## Ti3O5 (space group P1, triclinic)
r2SCAN+U results
shortest Ti–O distance: 1.83 Å

## ScPt2Ga (space group P63/mmc)
r2SCAN results
shortest Pt–Ga distance: 2.58 Å
shortest Sc–Pt distance: 2.83 Å

## Am2OI3 (space group C2/m, monoclinic)
r2SCAN+rVV10 results
shortest Am–O distance: 2.31 Å
shortest Am–I distance: 3.17 Å

## TlNiRu2O8 (space group C2/m)
r2SCAN+U results
shortest Ru–O distance: 1.73 Å
shortest Ni–O distance: 1.98 Å
shortest Tl–O distance: 2.81 Å

## La2In3Al (space group Fmmm, orthorhombic)
r2SCAN results
shortest In–Al distance: 2.73 Å
shortest La–In distance: 3.43 Å

## Cu5Au7 (space group C2/m, monoclinic)
r2SCAN results
Cu–Cu nearest-neighbor distance: 2.58 Å
shortest Cu–Au distance: 2.63 Å

## Cu3Au2 (space group C2/m, monoclinic)
r2SCAN results
shortest Cu–Au distance: 2.62 Å

## szaibelyite (Mg2[B2O4(OH)](OH))
r2SCAN results
shortest H–O distance: 0.97 Å
shortest B–O distance: 1.35 Å
shortest Mg–O distance: 2.03 Å

## YAgSn2S4 (space group P2/m, monoclinic)
r2SCAN results
shortest Y–S distance: 2.76 Å
shortest Ag–S distance: 2.82 Å
shortest Sn–S distance: 2.86 Å

## CaMg4Ag (space group Pmma, orthorhombic)
r2SCAN results
shortest Mg–Ag distance: 2.71 Å
shortest Ca–Ag distance: 3.07 Å

## TiMnGe (space group P-62m, hexagonal)
r2SCAN results
shortest Mn–Ge distance: 2.47 Å
shortest Ti–Ge distance: 2.69 Å

## Sr3Al2Si3 (space group Cmcm, orthorhombic)
r2SCAN results
Si–Si nearest-neighbor distance: 2.35 Å
shortest Al–Si distance: 2.52 Å
shortest Sr–Si distance: 3.19 Å

## MgGa5Al (space group P4/mmm, tetragonal)
r2SCAN results
shortest Ga–Al distance: 2.70 Å
shortest Mg–Ga distance: 2.86 Å

## WTeSe3Br (space group P-1, triclinic)
r2SCAN+rVV10 results
Se–Se nearest-neighbor distance: 2.31 Å
shortest W–Se distance: 2.56 Å
shortest Te–Se distance: 2.71 Å
shortest Te–Br distance: 2.76 Å

## Ba2LaNpO6 (space group P21/c, monoclinic)
r2SCAN results
shortest Np–O distance: 2.14 Å
shortest La–O distance: 2.40 Å
shortest Ba–O distance: 2.67 Å

## Ce2Pt7Si4 (space group Pnma)
r2SCAN results
shortest Pt–Si distance: 2.34 Å
shortest Ce–Si distance: 3.08 Å
shortest Ce–Pt distance: 3.09 Å